Simulation summary

ZrNiH (space group Cmcm, No. 63) by r2SCAN => optical absorption per unit volume of a small spherical particle in water between 400 and 700 nm 16 μm²/μm³, optical absorption per unit volume of a small spherical particle in water between 700 and 1350 nm 5.1 μm²/μm³
BaPdIn (space group P2<sub>1</sub>3, No. 198) by r2SCAN => optical absorption per unit volume of a small spherical particle in water between 400 and 700 nm 25 μm²/μm³, optical absorption per unit volume of a small spherical particle in water between 700 and 1350 nm 7.8 μm²/μm³
Au4ZnAl (space group C2/c) by r2SCAN => optical absorption per unit volume of a small spherical particle in water between 400 and 700 nm 14 μm²/μm³, optical absorption per unit volume of a small spherical particle in water between 700 and 1350 nm 2.9 μm²/μm³
titanium diarsenide (space group C2/m, No. 12) by r2SCAN => optical absorption per unit volume of a small spherical particle in water between 400 and 700 nm 10 μm²/μm³, optical absorption per unit volume of a small spherical particle in water between 700 and 1350 nm 4.5 μm²/μm³
KEuPd<sub>4</sub> (space group F-43m, No. 216) by r2SCAN => optical absorption per unit volume of a small spherical particle in water between 400 and 700 nm 20 μm²/μm³, optical absorption per unit volume of a small spherical particle in water between 700 and 1350 nm 5.1 μm²/μm³
Ba<sub>3</sub>Pd<sub>4</sub>Ag<sub>2</sub> (space group C2/m, No. 12) by r2SCAN => optical absorption per unit volume of a small spherical particle in water between 400 and 700 nm 21 μm²/μm³, optical absorption per unit volume of a small spherical particle in water between 700 and 1350 nm 7.4 μm²/μm³
SrPd<sub>3</sub>Ge (space group Imma, No. 74) by r2SCAN => optical absorption per unit volume of a small spherical particle in water between 400 and 700 nm 18 μm²/μm³, optical absorption per unit volume of a small spherical particle in water between 700 and 1350 nm 7.8 μm²/μm³
LaMnGa<sub>3</sub> (space group I-4m2, No. 119) by r2SCAN => optical absorption per unit volume of a small spherical particle in water between 400 and 700 nm 13 μm²/μm³, optical absorption per unit volume of a small spherical particle in water between 700 and 1350 nm 4.5 μm²/μm³
Sc<sub>4</sub>InC<sub>2</sub>Sb (space group P-6m2, No. 187) by r2SCAN => optical absorption per unit volume of a small spherical particle in water between 400 and 700 nm 21 μm²/μm³, optical absorption per unit volume of a small spherical particle in water between 700 and 1350 nm 5.4 μm²/μm³
TaCoRhCu (space group Pmmm, No. 47) by r2SCAN => optical absorption per unit volume of a small spherical particle in water between 400 and 700 nm 7.3 μm²/μm³, optical absorption per unit volume of a small spherical particle in water between 700 and 1350 nm 2.2 μm²/μm³
Ta<sub>2</sub>NbZn (space group P2<sub>1</sub>/m, No. 11) by r2SCAN => optical absorption per unit volume of a small spherical particle in water between 400 and 700 nm 15 μm²/μm³, optical absorption per unit volume of a small spherical particle in water between 700 and 1350 nm 4.2 μm²/μm³
Tl<sub>3</sub>BiPo (space group P2<sub>1</sub>/m, No. 11) by r2SCAN+rVV10 => optical absorption per unit volume of a small spherical particle in water between 400 and 700 nm 11 μm²/μm³, optical absorption per unit volume of a small spherical particle in water between 700 and 1350 nm 2.9 μm²/μm³